DFT results

We ran r²SCAN+U shifted to the HSE06 gap on murdochite-type Mg6MnO8 and found that its static refractive index n(0) is 1.84, its high-frequency dielectric constant is 3.40, its n(589 nm) is 1.89, its Abbe number is 28, its direct-transition absorption onset at α = 1 × 10⁴ cm⁻¹ is 4.66 eV and its calculated E_onset − E_g is 0.14 eV.
When CrCs2CuS4 in #15 is calculated with r²SCAN+rVV10 shifted to the HSE06 gap, the calculated E_onset − E_g is 0.09 eV, the direct-transition absorption onset at α = 10 × 10⁴ cm⁻¹ is 2.29 eV, the direct contribution to the absorption coefficient at 589 nm is 6.2 per μm and the photovoltaic efficiency limit of a 0.5 μm film from direct optical transitions is 24.5 %.
We ran r²SCAN+SOC on Bi2Ga2STe5 in #160 and found that its electronic DOS in a window of about ±0.2 eV centered on the Fermi energy is 0.147 states/eV per atom.
When interstitial oxygen in Ba2HfO4 in #139 is calculated with HSE06 hybrid DFT, the (2-/0) transition level above the valence band is 2.56 eV and the (2-/0) transition level below the conduction band is 2.29 eV.